At the r2SCAN meta-GGA level, Mn2CaPN (Cmcm, No. 63) shows an elastic constant (C44) of 82.7 GPa, an elastic constant (C55) of 73.2 GPa and an elastic constant (C66) of 59.3 GPa.
At the r2SCAN meta-GGA level, LaPd2Ge2 (I4/mmm) shows a percent change of axes for 1 percent of volume (a) of 0.37 and a percent change of axes for 1 percent of volume (c) of 0.26.
According to r2SCAN meta-GGA, Mg4AuBi (Pmc21) has a field gradient Vzz (Bi) of 16.0 ×10²¹ V/m², a field gradient's asymmetry (Bi) of 0.67, a quadrupole coupling size (Bi) of 163 MHz and a highest NQR line (Bi) of 26.1 MHz.
According to r2SCAN meta-GGA, TaAgO3 (Pnma, No. 62) has a field gradient Vzz (Ag) of -3.40 ×10²¹ V/m², a field gradient's asymmetry (Ag) of 0.90, a field gradient Vzz (Ta) of 0.61 ×10²¹ V/m², a field gradient's asymmetry (Ta) of 0.94, a quadrupole coupling size (Ta) of 46.5 MHz and a highest NQR line (Ta) of 9.02 MHz.
According to r²SCAN+rVV10, C6H6CdCl2N4 (P21/c) has an electrons per atom (filled shells, Cd 4d) of 10, a band centre from the valence band top (filled shells, Cd 4d) of -7.04 eV, an electrons per atom (filled shells, C 2p) of 2.6, a band centre from the valence band top (filled shells, C 2p) of -5.51 eV, an electrons per atom (filled shells, N 2p) of 3.7 and a band centre from the valence band top (filled shells, N 2p) of -5.57 eV.
According to r²SCAN+rVV10, Al3Sc (111)/LiNbO3 (11−20) (remark: this method failed its lab check) has a work of separation of 1.51 J/m², a work of adhesion (at most twice the metal's surface energy) of 1.51 J/m² and a contact angle of 90 degrees.
According to r2SCAN meta-GGA, Y5As4S (I4/m, No. 87) has a bulk modulus of 85 GPa.
According to r2SCAN meta-GGA, Ti2Zn2CaO7 (Imm2, No. 44) has a nearest neighbours (Ti–O) of 1.80 Å, a nearest neighbours (Zn–O) of 1.99 Å and a nearest neighbours (Ca–O) of 2.34 Å.